{"compound": "NbRh", "space_group": "No. 123", "method": "LAK", "unit cell volume (2 atoms) [Å³]": 33.12}
{"compound": "Ti4MoCo3", "space_group": "No. 123", "method": "EAM (force field)", "unit cell volume (Z = 1) [Å³]": 119.1}
{"compound": "Pd3FeAg2", "space_group": "No. 123", "method": "BLYP", "unit cell volume [Å³]": 100.9, "number of formula units Z": 1}
{"compound": "InGaSeTe", "space_group": "R3m", "method": "PBE+D3(BJ)", "unit cell volume (hexagonal axes) [Å³]": 355.5, "number of formula units Z": 3, "volume per atom [Å³]": 29.63}
{"compound": "Ti2InC MAX phase", "method": "vdW-DF2", "unit cell volume [Å³]": 128.7, "number of formula units Z": 2}
{"compound": "BiHgO2I", "space_group": "No. 63", "method": "r2SCAN+rVV10", "unit cell volume (Z = 4) [Å³]": 419.0}
{"compound": "LuAlO3", "space_group": "No. 160", "method": "SCAN", "unit cell volume (hexagonal axes, 15 atoms) [Å³]": 168.9}
{"compound": "BaMg2As2", "space_group": "I4/mmm", "method": "MACE-MPA-0 (machine-learned potential)", "unit cell volume (10 atoms) [Å³]": 263.5}